Zn3CdAl2P2N8 (P1) / PET-MAD-S 1.6 (machine-learned potential) / volume of the unit cell (16 atoms) 173.1 Å³
Nb$_{5}$Sb (Cmmm) / GGA-PBEsol / unit cell volume (12 atoms) 215.8 Å³
O$_{6}$Pb$_{2}$RuZr (I4/m) / MACE-MPA-0 (machine-learned potential) / cell volume V (20 atoms) 273.2 Å³ / volume per atom 13.66 Å³
AlAuCs$_{2}$H$_{6}$ (Cm) / HSE06 / unit cell volume 442.7 Å³ / number of formula units Z 2
Cd$_{3}$MgTe$_{4}$ (Pm$\bar{3}$m) / rMS-RPBEl / unit cell volume 223.5 Å³ / number of formula units Z 1
PtSn$_{6}$Sr$_{2}$ (P$\bar{3}$m1) / GGA-PBEsol / volume of the conventional unit cell (Z = 1) 235.2 Å³
Ga$_{7}$PSb$_{6}$ (I$\bar{4}$m2) / r2SCAN+SOC / volume of the unit cell (28 atoms) 769.8 Å³
Ir$_{2}$Si (P6$_{3}$/mmc) / r²SCAN / unit cell volume 81.95 Å³ / number of formula units Z 2
CoLa$_{4}$O$_{8}$ (Cmmm) / HSE06 / volume of the unit cell (26 atoms) 355.4 Å³
Cd$_{4}$SeTe$_{3}$ (I$\bar{4}$2m) / r2SCANh / conventional cell volume 537.0 Å³ / number of formula units Z 2
Ni$_{3}$Sb$_{4}$Zr$_{3}$ (I$\bar{4}$3d) / r2SCANh / volume of the conventional unit cell (Z = 4) 745.2 Å³ / volume per atom 18.63 Å³
rutile ruthenium(IV) oxide / r²SCAN / cell volume V 62.56 Å³ / number of atoms in the cell 6
IPb$_{3}$Te$_{3}$Tl (Pm$\bar{3}$m) / r2SCAN+rVV10 / volume of the unit cell (8 atoms) 280.2 Å³ / volume per atom 35.02 Å³
Cl$_{5}$Hg$_{7}$InS$_{6}$ (P$\bar{1}$) / r²SCAN / volume of the conventional unit cell 995.2 Å³ / number of formula units Z 2 / volume per atom 26.19 Å³
Mo$_{3}$Nb$_{4}$Ru$_{2}$ (P$\bar{3}$m1) / r²SCAN / cell volume 145.5 Å³ / number of atoms in the cell 9
ScSe$_{2}$ (C2/m) / r2SCAN+rVV10 / volume of the unit cell (Z = 4) 287.0 Å³ / volume per atom 23.92 Å³
In2AlGa3Se6 (Cm) / PET-OMAD-S+D3(BJ) (machine-learned potential) / unit cell volume 580.3 Å³ / number of atoms in the cell 24 / volume per atom 24.18 Å³
N$_{4}$Nb$_{4}$O$_{3}$S (P1) / r²SCAN / volume of the unit cell (12 atoms) 140.6 Å³
BaFeMn$_{2}$O$_{6}$ (C2/m) / PBE+U / unit cell volume (40 atoms) 487.2 Å³
Ir3Co (I4/mmm) / GGA-PBEsol / volume of the conventional unit cell (Z = 2) 105.4 Å³
Ni5Cu7 (P3m1) / MACE-MPA-0 (machine-learned potential) / unit-cell volume (Z = 1) 138.1 Å³
HfSnPtTe6 (P3m1) / r2SCAN+D3(BJ) / cell volume 264.4 Å³ / number of atoms in the cell 9
MnO$_{4}$Ru (Cmmm) / MACE-MPA-0 (machine-learned potential) / unit cell volume 131.5 Å³ / number of formula units Z 2
AlB$_{4}$Ta (P6/mmm) / GGA-PBEsol / unit cell volume 52.62 Å³ / number of formula units Z 1
Cr$_{2}$Ni$_{6}$V$_{7}$ (P2/m) / GGA-PBE / cell volume V 359.4 Å³ / number of atoms in the cell 30
O$_{5}$PbSiSr (C2/c) / r²SCAN / unit-cell volume 439.7 Å³ / number of formula units Z 4
W2Si3Ge (Amm2) / r²SCAN / conventional cell volume 169.2 Å³ / number of atoms in the cell 12 / volume per atom 14.10 Å³
C$_{3}$HfZr$_{2}$ (I4/mmm) / PET-OMAD-S (machine-learned potential) / unit cell volume 150.8 Å³ / number of formula units Z 2 / volume per atom 12.57 Å³
BeSO4 (I-4) / MACE-MPA-0 (machine-learned potential) / unit cell volume 148.5 Å³ / number of atoms in the cell 12
Bi$_{3}$S$_{4}$SbSc$_{8}$ (Fmm2) / vdW-DF3-opt2 / cell volume 1402 Å³ / number of atoms in the cell 64
S$_{6}$SiZn$_{4}$ (Cc) / r²SCAN / volume of the conventional unit cell 867.7 Å³ / number of formula units Z 4
AgCu$_{2}$F$_{3}$ (P$\bar{3}$m1) / GGA-PBEsol / unit cell volume (Z = 1) 71.39 Å³